Simulation summary

Task: estimate the GGA-PBEsol result for WTiNb₂O₈ in Cm.
Answer: unit cell volume (Z = 2) 301.6 Å³ and volume per atom 12.57 Å³

Q: What does DFT-LDA give for NaLi₂PBr₆ in R3̄?
A: The unit-cell volume (hexagonal axes) is 717.7 Å³, the number of formula units Z is 3 and the volume per atom is 23.92 Å³.